Simulation summary

According to r2SCAN and r2SCAN+rVV10, In3ZrF7 (P1) (remark: signs depend on the cell's orientation) has an electrooptic constant r32 of -5.08 pm/V, an electrooptic constant r42 of 3.55 pm/V, an electrooptic constant r51 of 3.48 pm/V, an electrooptic constant r21 of 3.14 pm/V, an electrooptic constant r22 of 2.61 pm/V and an electrooptic constant r31 of 2.47 pm/V. At the r2SCAN meta-GGA level, Al4GaAgS8 (P-42m) (remark: signs depend on the cell's orientation) shows an electrooptic constant r63 of 1.35 pm/V and an electrooptic constant r41 of 1.30 pm/V. According to r2SCAN meta-GGA, ordered Ga0.5Al0.5P (P-4m2) (remark: signs depend on the cell's orientation) has an electrooptic constant r13 of 1.17 pm/V and an electrooptic constant r51 of 1.10 pm/V. At the r2SCAN and r2SCAN+rVV10 level, Zn4Te3Se (P-43m) (remark: signs depend on the cell's orientation) shows an electrooptic constant r41 of 3.19 pm/V.